First-principles data

Zn5SeS4 in I-4m2, at 600 K; DFT (r2SCAN); lattice thermal conductivity 7.8 W m-1 K-1; kL (no isotope scattering) 8.0 W m-1 K-1; lattice thermal conductivity at a crystallite size of 100 nm 3.9 W m-1 K-1; lattice thermal diffusivity 3.9 mm²/s; ρc_v 2.01 MJ/(m³ K); heat-capacity-weighted anharmonic linewidth-to-frequency ratio in percent 4.0
Sr7Sn(BO3)6 in R-3, at 300 K; DFT (r2SCAN); lattice thermal conductivity κL in the a direction 1.1 W m-1 K-1; lattice thermal conductivity κl in the b direction 1.1 W m-1 K-1; lattice thermal conductivity κl in the c direction 1.3 W m-1 K-1
ScNaSi2O6 pyroxene, at 300 K; DFT (r2SCAN); lattice thermal conductivity 4.9 W m-1 K-1; kL (no isotope scattering) 4.9 W m-1 K-1; lattice thermal conductivity at a crystallite size of 100 nm 3.8 W m-1 K-1; lattice thermal diffusivity 2.0 mm²/s; ρc_v 2.44 MJ/(m³ K); heat-capacity-weighted anharmonic linewidth-to-frequency ratio in percent 2.1
AuRbO in I4/mmm, at 300 K; DFT (r2SCAN); lattice thermal conductivity κL in the a direction 1.6 W m-1 K-1; lattice thermal conductivity κl in the b direction 1.6 W m-1 K-1; lattice thermal conductivity κl in the c direction 1.8 W m-1 K-1
Zr5Te6 in P-3m1, at 600 K; r2SCAN+rVV10 (remark: metallic, and in good metals electrons carry most of the heat; the lattice part leaves out scattering by electrons, so may be too high); lattice thermal conductivity κL in the a direction 0.66 W m-1 K-1; lattice thermal conductivity κl in the b direction 0.66 W m-1 K-1; lattice thermal conductivity κl in the c direction 1.1 W m-1 K-1
KLiMn2Si4O12 in C2/m, at 600 K; r2SCAN+U; lattice thermal conductivity 3.2 W m-1 K-1; kL (no isotope scattering) 3.2 W m-1 K-1; lattice thermal conductivity at a crystallite size of 100 nm 3.0 W m-1 K-1; lattice thermal diffusivity 1.0 mm²/s; ρc_v 3.06 MJ/(m³ K); heat-capacity-weighted anharmonic linewidth-to-frequency ratio in percent 7.5
SnZnCu2Te2Se2 in Fmm2, at 300 K; r2SCAN+rVV10; lattice thermal conductivity 6.9 W m-1 K-1; kL (no isotope scattering) 7.0 W m-1 K-1; lattice thermal conductivity at a crystallite size of 100 nm 3.3 W m-1 K-1; lattice thermal diffusivity 4.4 mm²/s; ρc_v 1.57 MJ/(m³ K); heat-capacity-weighted anharmonic linewidth-to-frequency ratio in percent 2.0
BaS3 (barium trisulfide) in P-42_1m, at 600 K; r2SCAN+rVV10; lattice thermal conductivity κL in the a direction 1.2 W m-1 K-1; lattice thermal conductivity κl in the b direction 1.2 W m-1 K-1; lattice thermal conductivity κl in the c direction 1.1 W m-1 K-1
BeSiP2 in I-42d, at 600 K; DFT (r2SCAN); lattice thermal conductivity 51 W m-1 K-1; kL (no isotope scattering) 52 W m-1 K-1; lattice thermal conductivity at a crystallite size of 100 nm 19 W m-1 K-1; lattice thermal diffusivity 22 mm²/s; ρc_v 2.29 MJ/(m³ K); heat-capacity-weighted anharmonic linewidth-to-frequency ratio in percent 0.67
LuOI (lutetium oxyiodide) in P4/nmm, at 600 K; r2SCAN+rVV10; lattice thermal conductivity 2.4 W m-1 K-1; kL (no isotope scattering) 2.4 W m-1 K-1; lattice thermal conductivity at a crystallite size of 100 nm 2.0 W m-1 K-1; lattice thermal diffusivity 1.3 mm²/s; ρc_v 1.77 MJ/(m³ K); heat-capacity-weighted anharmonic linewidth-to-frequency ratio in percent 4.8
Ca6Se5S in C2/m, at 300 K; r2SCAN+rVV10; lattice thermal conductivity 10 W m-1 K-1; kL (no isotope scattering) 11 W m-1 K-1; lattice thermal conductivity at a crystallite size of 100 nm 5.7 W m-1 K-1; lattice thermal diffusivity 6.5 mm²/s; ρc_v 1.55 MJ/(m³ K); heat-capacity-weighted anharmonic linewidth-to-frequency ratio in percent 0.81
Mg2SrBaF8 in I-4, at 300 K; DFT (r2SCAN); lattice thermal conductivity 1.4 W m-1 K-1; kL (no isotope scattering) 1.4 W m-1 K-1; lattice thermal conductivity at a crystallite size of 100 nm 1.3 W m-1 K-1; lattice thermal diffusivity 0.60 mm²/s; ρc_v 2.35 MJ/(m³ K); heat-capacity-weighted anharmonic linewidth-to-frequency ratio in percent 6.8
Sn2ZnNa2S6 in Fdd2, at 300 K; r2SCAN+rVV10; lattice thermal conductivity 0.58 W m-1 K-1; kL (no isotope scattering) 0.59 W m-1 K-1; lattice thermal conductivity at a crystallite size of 100 nm 0.52 W m-1 K-1; lattice thermal diffusivity 0.39 mm²/s; ρc_v 1.51 MJ/(m³ K); heat-capacity-weighted anharmonic linewidth-to-frequency ratio in percent 5.9
mullite-type Mn2BiO5, at 300 K; r2SCAN+U; lattice thermal conductivity 5.4 W m-1 K-1; kL (no isotope scattering) 5.5 W m-1 K-1; lattice thermal conductivity at a crystallite size of 100 nm 3.6 W m-1 K-1; lattice thermal diffusivity 2.0 mm²/s; ρc_v 2.72 MJ/(m³ K); heat-capacity-weighted anharmonic linewidth-to-frequency ratio in percent 1.4
CuLaO2 in P6_3/mmc, at 600 K; DFT (r2SCAN); lattice thermal conductivity 5.7 W m-1 K-1; kL (no isotope scattering) 5.7 W m-1 K-1; lattice thermal conductivity at a crystallite size of 100 nm 3.5 W m-1 K-1; lattice thermal diffusivity 2.6 mm²/s; ρc_v 2.18 MJ/(m³ K); heat-capacity-weighted anharmonic linewidth-to-frequency ratio in percent 6.0
CuAlS2 (copper aluminum sulfide) in P-4m2, at 300 K; DFT (r2SCAN); lattice thermal conductivity κL in the a direction 12 W m-1 K-1; lattice thermal conductivity κl in the b direction 12 W m-1 K-1; lattice thermal conductivity κl in the c direction 8.4 W m-1 K-1